DFT results

Task: estimate the HSE06+D3(BJ) result for monoclinic HfTi2VSe8 (#10) (remark: another spin order may be lower).
Answer: total magnetic moment 1.47 μB per formula unit

Task: estimate the r²SCAN+rVV10 result for orthorhombic SrTeSe2 (#41).
Answer: total magnetic moment 0.00 μB per formula unit

Task: estimate the r2SCAN meta-GGA result for MgTa2N4 (R-3).
Answer: total magnetic moment 0.00 μB per formula unit

Task: estimate the PBE+U result for orthorhombic HoFeO3 (#62) (remark: in its own antiferromagnetic order; 4f moments left out).
Answer: total magnetic moment 0.00 μB per formula unit

Task: estimate the r²SCAN+U result for monoclinic FeVO3(OH) (#14).
Answer: total magnetic moment 0.00 μB per formula unit

Q: What does r2SCAN meta-GGA give for tetragonal Ag2CuPS4 (#82)?
A: The total magnetic moment is 0.00 μB per formula unit.

Task: estimate the r2SCAN meta-GGA result for orthorhombic MnCo5Ni4 (#47) (remark: another spin order may be lower).
Answer: total magnetic moment 15.95 μB per formula unit

Q: What does r2SCAN meta-GGA give for epsilon1-Cu3Ge (Pmmn)?
A: The total magnetic moment is 0.00 μB per formula unit.